Q: What does r²SCAN give for Y3CoGa3 [C2/m]?
A: The energy above hull is 42 meV/atom, the cohesive energy is 4.27 eV/atom, the states at Fermi level is 0.59 per eV per atom, the unenhanced Sommerfeld coefficient is 9.66 mJ/(mol K²) and the density is 5.88 g/cm³.

Task: estimate the r²SCAN result for Sr2Pd4CuSi3 [P-4m2].
Answer: energy above hull 46 meV/atom, cohesive energy 4.45 eV/atom, states at Fermi level 0.48 per eV per atom, unenhanced Sommerfeld coefficient 11.4 mJ/(mol K²) and density 6.72 g/cm³

Q: What does r2SCAN+rVV10 give for La6ZnSe5 [C2/m]?
A: The energy above hull is 16 meV/atom, the cohesive energy is 5.31 eV/atom, the states at Fermi level is 0.51 per eV per atom, the unenhanced Sommerfeld coefficient is 14.4 mJ/(mol K²) and the density is 6.27 g/cm³.

Task: estimate the r²SCAN result for Ti3Nb3Bi2 [R32].
Answer: energy above hull 54 meV/atom, cohesive energy 4.85 eV/atom, states at Fermi level 1.04 per eV per atom, unenhanced Sommerfeld coefficient 19.60 mJ/(mol K²), density 9.24 g/cm³ and formation energy with spin-orbit coupling -0.073 eV/atom

Q: What does r²SCAN give for MnNi14Ir [Amm2]?
A: The energy above hull is 40 meV/atom, the cohesive energy is 4.74 eV/atom, the states at Fermi level is 1.07 per eV per atom, the unenhanced Sommerfeld coefficient is 40.2 mJ/(mol K²), the density is 10.08 g/cm³ and the formation energy with spin-orbit coupling is -0.020 eV/atom.

Task: estimate the r²SCAN result for Am5Ta2O12 [C2/m].
Answer: energy above hull 44 meV/atom, cohesive energy 6.45 eV/atom, states at Fermi level 0.38 per eV per atom, unenhanced Sommerfeld coefficient 17.1 mJ/(mol K²), density 10.42 g/cm³ and formation energy with spin-orbit coupling -3.245 eV/atom

Task: estimate the r²SCAN result for Ti2Nb4Si3C3 [C2/c].
Answer: energy above hull 91 meV/atom, cohesive energy 6.69 eV/atom, states at Fermi level 0.46 per eV per atom, unenhanced Sommerfeld coefficient 13.1 mJ/(mol K²) and density 6.03 g/cm³

Q: What does r2SCAN+rVV10 give for CuIrTe4 [C2/m]?
A: The energy above hull is 42 meV/atom, the cohesive energy is 3.79 eV/atom, the states at Fermi level is 0.38 per eV per atom, the unenhanced Sommerfeld coefficient is 5.34 mJ/(mol K²), the density is 8.74 g/cm³ and the formation energy with spin-orbit coupling is -0.161 eV/atom.

Q: What does r²SCAN give for MoCrPt14 [P4/mmm]?
A: The energy above hull is 13 meV/atom, the cohesive energy is 5.73 eV/atom, the states at Fermi level is 1.00 per eV per atom, the unenhanced Sommerfeld coefficient is 37.9 mJ/(mol K²), the density is 19.73 g/cm³ and the formation energy with spin-orbit coupling is -0.173 eV/atom.

Task: estimate the r²SCAN result for CmPdCuSi2 [I-4m2].
Answer: energy above hull 0.0 meV/atom, cohesive energy 4.96 eV/atom, states at Fermi level 0.33 per eV per atom, unenhanced Sommerfeld coefficient 0.93 ×10⁻⁴ k_B/K per atom, density 9.42 g/cm³ and net moment 0.00 μB per formula unit

Q: What does r2SCAN+U give for SrMnAsO6 [P312]?
A: The energy above hull is 107 meV/atom, the states at Fermi level is 0.20 per eV per atom, the unenhanced Sommerfeld coefficient is 4.23 mJ/(mol K²) and the density is 4.59 g/cm³.

Task: estimate the r²SCAN result for Sr2Au4GaSi3 [P-4m2].
Answer: energy above hull 13 meV/atom, cohesive energy 3.96 eV/atom, states at Fermi level 0.37 per eV per atom, unenhanced Sommerfeld coefficient 8.8 mJ/(mol K²), density 9.18 g/cm³ and formation energy with spin-orbit coupling -0.571 eV/atom

Task: estimate the r2SCAN+rVV10 result for CaLa2Bi3 [Immm].
Answer: energy above hull 82 meV/atom, cohesive energy 4.15 eV/atom, states at Fermi level 0.73 per eV per atom, unenhanced Sommerfeld coefficient 10.32 mJ/(mol K²), density 7.32 g/cm³ and formation energy with spin-orbit coupling -1.134 eV/atom

Task: estimate the r2SCAN+rVV10 result for Ag3ZrS4 [P-43m].
Answer: energy above hull 223 meV/atom, cohesive energy 4.01 eV/atom, states at Fermi level 0.76 per eV per atom, unenhanced Sommerfeld coefficient 14.24 mJ/(mol K²) and density 4.09 g/cm³

Task: estimate the r²SCAN result for HfPd2Zn3 [P6/mmm].
Answer: energy above hull 36 meV/atom, cohesive energy 3.64 eV/atom, states at Fermi level 0.57 per eV per atom, unenhanced Sommerfeld coefficient 8.10 mJ/(mol K²), density 10.36 g/cm³ and formation energy with spin-orbit coupling -0.480 eV/atom

Q: What does r²SCAN give for Ca2Pt3AuZn4 [P-4m2]?
A: The energy above hull is 48 meV/atom, the cohesive energy is 3.76 eV/atom, the states at Fermi level is 0.33 per eV per atom, the unenhanced Sommerfeld coefficient is 7.7 mJ/(mol K²), the density is 10.05 g/cm³ and the formation energy with spin-orbit coupling is -0.684 eV/atom.

Task: estimate the r²SCAN result for Sr2Rh4ZnGa3 [P-4m2].
Answer: energy above hull 20 meV/atom, cohesive energy 4.20 eV/atom, states at Fermi level 0.37 per eV per atom, unenhanced Sommerfeld coefficient 8.7 mJ/(mol K²) and density 7.57 g/cm³

Task: estimate the r²SCAN result for Mo3Cr [Cmmm].
Answer: energy above hull 82 meV/atom, cohesive energy 5.01 eV/atom, states at Fermi level 0.33 per eV per atom, unenhanced Sommerfeld coefficient 3.16 mJ/(mol K²) and density 9.39 g/cm³

Q: What does r²SCAN give for Sr2NiIn2Sn4 [I4/mmm]?
A: The energy above hull is 113 meV/atom, the cohesive energy is 3.26 eV/atom, the states at Fermi level is 0.43 per eV per atom, the unenhanced Sommerfeld coefficient is 9.09 mJ/(mol K²), the density is 6.63 g/cm³ and the formation energy with spin-orbit coupling is -0.366 eV/atom.

Task: estimate the r²SCAN result for Sc2HfIn [P21/m].
Answer: energy above hull 91 meV/atom, cohesive energy 4.47 eV/atom, states at Fermi level 0.55 per eV per atom, unenhanced Sommerfeld coefficient 5.20 mJ/(mol K²), density 7.03 g/cm³ and formation energy with spin-orbit coupling -0.269 eV/atom

Task: estimate the r²SCAN result for Sr3Ca3Ru4O14 [P1].
Answer: energy above hull 20 meV/atom, cohesive energy 5.43 eV/atom, states at Fermi level 0.19 per eV per atom, unenhanced Sommerfeld coefficient 11.0 mJ/(mol K²) and density 5.55 g/cm³

Task: estimate the r²SCAN result for Ni2InSi [P63/mmc].
Answer: energy above hull 53 meV/atom, cohesive energy 4.44 eV/atom, states at Fermi level 0.26 per eV per atom, unenhanced Sommerfeld coefficient 2.48 mJ/(mol K²) and density 7.87 g/cm³

Task: estimate the r²SCAN result for Sr2MnPd4Ge3 [P-4m2].
Answer: energy above hull 42 meV/atom, cohesive energy 4.16 eV/atom, states at Fermi level 0.44 per eV per atom, unenhanced Sommerfeld coefficient 10.4 mJ/(mol K²) and density 7.32 g/cm³

Task: estimate the r²SCAN result for BiNiSe [P213].
Answer: energy above hull 15 meV/atom, cohesive energy 3.40 eV/atom, states at Fermi level 0.50 per eV per atom, unenhanced Sommerfeld coefficient 3.51 mJ/(mol K²), density 9.57 g/cm³ and formation energy with spin-orbit coupling -0.215 eV/atom

Task: estimate the r²SCAN result for Ag6Zn3Al2 [R-3m].
Answer: energy above hull 39 meV/atom, cohesive energy 2.64 eV/atom, states at Fermi level 0.30 per eV per atom, unenhanced Sommerfeld coefficient 7.8 mJ/(mol K²) and density 8.41 g/cm³

Task: estimate the r²SCAN result for Ba2PdGa5 [Cmcm].
Answer: energy above hull 81 meV/atom, cohesive energy 3.32 eV/atom, states at Fermi level 0.31 per eV per atom, unenhanced Sommerfeld coefficient 5.84 mJ/(mol K²) and density 6.37 g/cm³

Task: estimate the r²SCAN result for Hf2Fe2In [Cmmm].
Answer: energy above hull 132 meV/atom, cohesive energy 5.01 eV/atom, states at Fermi level 0.62 per eV per atom, unenhanced Sommerfeld coefficient 7.25 mJ/(mol K²), density 10.95 g/cm³ and formation energy with spin-orbit coupling -0.129 eV/atom

Task: estimate the r²SCAN result for Mg2Rh3Sn2 [R3m].
Answer: energy above hull 0.0 meV/atom, cohesive energy 4.36 eV/atom, states at Fermi level 0.54 per eV per atom, unenhanced Sommerfeld coefficient 8.82 mJ/(mol K²), density 8.12 g/cm³ and formation energy with spin-orbit coupling -0.600 eV/atom

Q: What does r²SCAN give for TiVSn4 [I4/mcm]?
A: The energy above hull is 60 meV/atom, the cohesive energy is 3.84 eV/atom, the states at Fermi level is 0.43 per eV per atom, the unenhanced Sommerfeld coefficient is 6.06 mJ/(mol K²), the density is 7.27 g/cm³ and the formation energy with spin-orbit coupling is -0.108 eV/atom.

Q: What does r²SCAN give for Ba2InIrO6 [Fm-3m]?
A: The energy above hull is 0.0 meV/atom, the cohesive energy is 5.13 eV/atom, the states at Fermi level is 0.41 per eV per atom, the unenhanced Sommerfeld coefficient is 9.8 mJ/(mol K²), the density is 8.09 g/cm³ and the formation energy with spin-orbit coupling is -2.082 eV/atom.

Task: estimate the r²SCAN result for NiRh6Zn [C2/m].
Answer: energy above hull 22 meV/atom, cohesive energy 4.93 eV/atom, states at Fermi level 0.86 per eV per atom, unenhanced Sommerfeld coefficient 16.24 mJ/(mol K²) and density 11.55 g/cm³

Q: What does r²SCAN give for Ti2ON [P4/mmm]?
A: The energy above hull is 130 meV/atom, the cohesive energy is 6.49 eV/atom, the states at Fermi level is 0.52 per eV per atom, the unenhanced Sommerfeld coefficient is 4.88 mJ/(mol K²) and the density is 5.46 g/cm³.